DFT results

DFT-r2SCAN run on LiAu3Ga3 (R-3) finished: unit cell volume (hexagonal axes) = 763.6 Å³, number of atoms in the cell = 42, volume per atom = 18.18 Å³
MACE-MPA-0 (machine-learned potential) run on huebnerite MnWO4 finished: unit cell volume (12 atoms) = 148.3 Å³
r2SCAN+rVV10 run on Zr5Se8 (No. 8) finished: unit cell volume = 614.6 Å³, number of formula units Z = 2
r2SCAN+rVV10 run on Mg2H2O (No. 164) finished: unit cell volume = 49.60 Å³, number of atoms in the cell = 5, volume per atom = 9.920 Å³
SevenNet-l3i5 (machine-learned potential) run on BiOF (No. 166) finished: unit cell volume (hexagonal axes, Z = 6) = 287.4 Å³
RPBE run on Ba2OCl2 (No. 65) finished: unit cell volume = 301.0 Å³, number of atoms in the cell = 10
DFT-r2SCAN run on Pd15TcSe32 (No. 2) finished: unit cell volume (Z = 1) = 997.4 Å³
MN15 run on Ba3SrTa2O9 (No. 164) finished: unit cell volume (Z = 1) = 229.8 Å³